Computed values

Within r2SCAN+U, MnNi3O4 (Pm-3m) is found to have a unit cell volume of 76.88 Å³, a number of atoms in the cell of 8 and a volume per atom of 9.610 Å³.
B19 PtTi was studied in r2SCAN meta-GGA, where its volume of the conventional unit cell (Z = 2) equals 61.66 Å³.
FeRh4La2P3 (P-4m2) was studied in r2SCAN meta-GGA, where its unit cell volume (10 atoms) equals 169.8 Å³.
Within DFT (PBEsol), Pd3Co (P63/mmc) is found to have a unit cell volume (Z = 2) of 110.5 Å³.
Within DFT-LDA, Au2NpSi2 (I4/mmm) is found to have a unit cell volume (Z = 2) of 175.1 Å³ and a volume per atom of 17.51 Å³.
Ca3SeO6 (R-3) was studied in PET-OMat-S+D3(BJ) (machine-learned potential), where its volume of the unit cell (hexagonal axes) equals 369.5 Å³ and its number of atoms in the cell equals 30.
Co6ZrSi6 (P6/mmm) was studied in r2SCAN meta-GGA, where its unit cell volume equals 153.1 Å³ and its number of formula units Z equals 1.
Within DFT (PBEsol), InKC2O6 (R-3) is found to have a volume of the unit cell (hexagonal axes) of 395.6 Å³, a number of atoms in the cell of 30 and a volume per atom of 13.19 Å³.
SnLaLiP2 (C2/m) was studied in r2SCAN meta-GGA, where its cell volume V (Z = 4) equals 512.6 Å³.
Within DFT (PBEsol), zinc germanium dinitride (ZnGeN2) (P3m1) is found to have a volume of the unit cell (4 atoms) of 46.09 Å³.
Tl2Cu2ZrS4 (C2/m) was studied in r2SCAN+rVV10, where its unit cell volume equals 370.8 Å³ and its number of formula units Z equals 2.
Au8TaSc (P4/m) was studied in HSE06 hybrid DFT, where its unit cell volume (10 atoms) equals 174.4 Å³ and its volume per atom equals 17.44 Å³.
Within HISS, Mn2YGe2 (I4/mmm) is found to have a volume of the unit cell of 191.4 Å³, a number of formula units Z of 2 and a volume per atom of 19.14 Å³.
Within HSE06 hybrid DFT, TiZrN2 (C2/m) is found to have a cell volume (8 atoms) of 84.73 Å³.
CoMoTiHf (P4mm) was studied in MACE-MPA-0 (machine-learned potential), where its volume of the unit cell equals 63.49 Å³ and its number of atoms in the cell equals 4.
MnZrSr2O6 (P4/mmm) was studied in PET-OMat-S (machine-learned potential) (remark: not the ground state), where its cell volume V (Z = 1) equals 130.1 Å³ and its volume per atom equals 13.01 Å³.
Within r2SCAN meta-GGA, HfO2 (P42/m) is found to have a unit cell volume of 353.3 Å³, a number of atoms in the cell of 18 and a volume per atom of 19.63 Å³.
Within SOGGA, Mn2Co3Si (P63/mmc) is found to have a conventional cell volume (12 atoms) of 135.0 Å³ and a volume per atom of 11.25 Å³.
carborundum (SiC) (P63/mmc) was studied in optB86b-vdW, where its cell volume V (4 atoms) equals 65.02 Å³.
CeSrCs2Se4 (P2/m) was studied in r2SCAN+rVV10, where its conventional cell volume equals 278.7 Å³ and its number of formula units Z equals 1.
W3HfScC5 (Pmm2) was studied in r2SCAN meta-GGA, where its unit cell volume equals 219.2 Å³ and its number of formula units Z equals 2.
GeSi5 (P3m1) was studied in DFT (PBEsol), where its volume of the unit cell equals 122.5 Å³ and its number of formula units Z equals 1.
Within r2SCAN meta-GGA, PtCa2Ge3 (Cm) is found to have a cell volume of 245.3 Å³ and a number of formula units Z of 2.
Within rev-vdW-DF2, GaB3N2As2 (Pmm2) is found to have a cell volume V of 116.9 Å³, a number of atoms in the cell of 8 and a volume per atom of 14.61 Å³.
Within r2SCAN+rVV10, NiPtIr2 (I-4m2) is found to have a unit cell volume (Z = 2) of 107.7 Å³.
Within DFT (PBE), Co3Ir (Cmmm) is found to have a volume of the conventional unit cell (8 atoms) of 95.96 Å³.
Ta3NbO10 (Pm) was studied in PET-MAD-S 1.6 (machine-learned potential), where its unit cell volume equals 193.8 Å³, its number of formula units Z equals 1 and its volume per atom equals 13.84 Å³.
Cd2TeSe (P-4m2) was studied in CHGNet 0.3.0 (machine-learned potential), where its cell volume V equals 131.9 Å³ and its number of formula units Z equals 1.
Pb3Se4 (Pbam) was studied in DFT-LDA, where its conventional cell volume equals 380.1 Å³, its number of formula units Z equals 2 and its volume per atom equals 27.15 Å³.
Within OFR2, ScAuSn (P-6m2) is found to have a volume of the conventional unit cell (3 atoms) of 60.79 Å³ and a volume per atom of 20.26 Å³.
Within OFR2, Rh2TiSn (I4/mmm) is found to have a unit-cell volume of 122.6 Å³, a number of formula units Z of 2 and a volume per atom of 15.33 Å³.
Within DFT-LDA, CSi3 (P-4m2) is found to have a unit-cell volume (4 atoms) of 57.36 Å³.